{"compound": "As4Mg4Sn", "space_group": "Cmcm", "method": "r2SCAN+rVV10", "magnetic moment [μB per atom]": 0.00}
{"compound": "AsSb2Te", "space_group": "R-3m", "method": "PBEsol + SOC", "electron phonon coupling lambda": 1.09, "three lowest branches share of lambda [%]": 33, "superconducting temperature [K]": 6.6, "superconducting temperature anisotropic [K]": 6.9, "superconducting temperature by McMillan's formula [K]": 6.3, "superconducting temperature by Allen and Dynes formula [K]": 6.8}
{"compound": "AgAuPd6", "space_group": "P4/mmm", "method": "r²SCAN", "interband ε2 (0.5 eV)": 60, "interband ε2 (0.75 eV)": 38, "interband ε2 (1 eV)": 32, "interband ε2 (1.25 eV)": 26, "interband ε2 (1.5 eV)": 23, "interband ε2 (2 eV)": 16}
{"compound": "Al3Ca2Pt2", "space_group": "C2/m", "method": "r²SCAN", "states at the Fermi level per eV per atom of its element (Ca 3d)": 0.28, "states at the Fermi level per eV per atom of its element (Pt 5d)": 0.13, "states at the Fermi level per eV per atom of its element (Al 3p)": 0.33}
{"compound": "amorphous Al39Zn35In26 oxide", "method": "r2SCAN+rVV10", "remark": "a learned potential made the glass", "density [g/cm³]": 5.098, "Young's modulus [GPa]": 117.837, "mean coordination of the cations": 4.663, "mean bond length [Å]": 1.970, "formation energy [eV/atom]": -2.315}
{"compound": "Ca(OH)Cl (calcium hydroxychloride)", "space_group": "P63mc", "system": "O self-interstitial", "method": "r2SCAN with HSE06 band edges", "remark": "further charges may be stable", "emission width at 300 K (hole capture at charge -2) [eV]": 0.73}
{"compound": "Ce4S12Si3", "space_group": "R3c", "method": "r²SCAN", "electron mass (along c) [m_e]": 27}
{"compound": "I2SeSr2", "space_group": "P-3m1", "system": "constrained to the Sr2TeI2 lattice", "method": "vdW-DF2", "remark": "without LO-TO splitting", "highest zone-center phonon [cm⁻¹]": 142}
{"compound": "Nb3Ti3Zr", "space_group": "P21/m", "method": "r²SCAN", "largest spin moment within a sphere [μB]": 0.58}
{"compound": "Br8K3Li3Mg", "space_group": "R-3m", "method": "HSE", "computed band gap [eV]": 5.46}
{"compound": "glassy O0.7143Ta0.2857", "system": "Te atom occupying a Ta site", "method": "HSE", "remark": "this method failed its lab check; a learned potential made the glass", "standard deviation over sites of the transition level above valence band (+1/0) [eV]": 0.40, "standard deviation over sites of the transition level above valence band (0/-1) [eV]": 0.29, "standard deviation over sites of the transition level above valence band (+1/-1) [eV]": 0.29}
{"compound": "C8H4F3N", "space_group": "P21/c", "system": "S on F's site, site 4e at 0.2 0.61 0.25", "method": "r2SCAN+rVV10 with HSE06 band edges", "unpaired electrons (charge +1)": 0.00, "unpaired electrons (charge 0)": 1, "unpaired electrons (charge -1)": 0.00}
{"compound": "AlInSe4Zn", "space_group": "I-4", "method": "r2SCAN and r2SCAN+rVV10", "refractive indices for light polarised (across c)": 2.498, "refractive indices for light polarised (along c)": 2.493}
{"compound": "Hf8ORh2", "space_group": "C2/m", "method": "r²SCAN", "plasma frequency [eV]": 2.71, "rms Fermi velocity [×10⁵ m/s]": 2.54, "resistivity times mean free path [×10⁻¹⁶ Ω m²]": 19.1, "lowest plasma frequency [eV]": 1.68, "highest plasma frequency [eV]": 3.57, "resistivity times mean free path along best axis [×10⁻¹⁶ Ω m²]": 12.0}
{"compound": "CoGa12Zr4", "space_group": "Im-3m", "method": "r²SCAN", "plasma frequency [eV]": 4.44, "rms Fermi velocity [×10⁵ m/s]": 5.71, "resistivity times mean free path [×10⁻¹⁶ Ω m²]": 15.3}
{"compound": "orthorhombic Ge2ON2(010)/rhombohedral LiRhO2(0001) interface", "method": "r2SCAN+rVV10", "work of separation [J/m²]": 1.73, "shortest distance across [Å]": 1.79, "interface dipole [eV]": 3.36}